Q: What does r²SCAN give for the (010) surface of orthorhombic K6Sn2SiS9 (#62)?
A: The specific surface energy is 0.3 J/m^2.

Task: estimate the r²SCAN result for the (123) surface of Mn5Co6Si (Immm).
Answer: specific surface energy 2.5 J/m^2

Q: What does r2SCAN+rVV10 give for the (101) surface of BaMn2Bi2 (I4/mmm) (ending in half a plane of Ba over Mn)?
A: The specific surface energy is 0.8 J/m^2.

Task: estimate the r2SCAN+U result for the (111) surface of Cs2Ni2W3O12 (P213).
Answer: specific surface energy 0.6 J/m^2

Task: estimate the PBEsol+SOC result for the (110) surface of cubic TiMn2Al (#225) (4.2 Å film) (remark: doubtful: it includes the strain energy of another functional's geometry).
Answer: specific surface energy 2.4 J/m^2

Q: What does r²SCAN give for the (102) surface of KLaTa2O7 (Amm2)?
A: The specific surface energy is 0.9 J/m^2.

Task: estimate the GGA-PBEsol result for the (001) surface of cubic WRu12 (#204) (10.7 Å film).
Answer: specific surface energy 3.0 J/m^2

Q: What does r2SCAN+rVV10 give for the (001) surface of beta-Ag2HgI4 (a half layer of Ag termination above 2 I)?
A: The specific surface energy is 0.2 J/m^2.